PET-OMat-S (machine-learned potential) gives Cu$_2$BiS$_3$ [P2$_1$/c] a conventional cell volume (Z = 4) of 530.6 Å³ and a volume per atom of 22.11 Å³.

DFT (r2SCAN) gives TaVO$_5$ [P4/n] a conventional cell volume of 181.7 Å³ and a number of atoms in the cell of 14.

GFN1-xTB (tight binding) gives Ti4TaV3C4 [R3m] a conventional cell volume (hexagonal axes, Z = 3) of 383.2 Å³.

DFT-LDA predicts that CaV$_2$O$_6$ (calcium metavanadate) [C2/m] has a volume of the unit cell of 235.8 Å³, a number of formula units Z of 2 and a volume per atom of 13.10 Å³.

DFT (r2SCAN) predicts that CaCuAsF [P4/nmm] has a cell volume (Z = 2) of 130.7 Å³.

hybrid DFT (HSE06) predicts that Sc$_6$YN$_7$ [I4/mmm] has a cell volume of 331.1 Å³ and a number of atoms in the cell of 28.

r2SCAN+rVV10 gives NaHgVO$_4$ [Cmcm] a unit cell volume (Z = 4) of 386.4 Å³.

DFT (PBE) predicts that TaNbO5 [P2/m] has a unit-cell volume (14 atoms) of 197.4 Å³.